Calculated properties

## Nb₂MoCN₂ [P3m1]
DFT-PBEsol results
resistivity ρ at 300 K: 30.7 μΩ cm

## AgCuTi [P3m1]
DFT-PBEsol results
resistivity ρ at 300 K: 44.5 μΩ cm

## rock-salt TiC [Fm-3m], -1.2% biaxial strain in the (001) plane
DFT-PBEsol results
resistivity ρ at 300 K: 11.4 μΩ cm
experimental value: unstrained TiC (cubic (A1), Fm-3m): resistivity = 68 μΩ cm

## cubic ScIrBi [F$\bar{4}$3m, No. 216]
DFT-PBEsol results
resistivity ρ at 300 K: 28.9 μΩ cm

## tetragonal NaSn$_5$ [P$\bar{4}$2$_1$m, No. 113]
DFT (r2SCAN) results
resistivity ρ at 300 K: 38.6 μΩ cm

## B2 RuGa [Pm$\bar{3}$m, No. 221], ε$_{biax}$ = +2% in the (110) plane
DFT (r2SCAN) results
resistivity ρ at 300 K: 13.7 μΩ cm

## tetragonal Yb$_2$SnGe$_2$ [P4/mbm, No. 127]
DFT (r2SCAN) results
resistivity ρ at 300 K: 41.1 μΩ cm

## blue gold (AuIn$_2$)
DFT (r2SCAN) results
resistivity ρ at 300 K: 7.8 μΩ cm
experimental value: resistivity = 6.3 μΩ cm (273 K)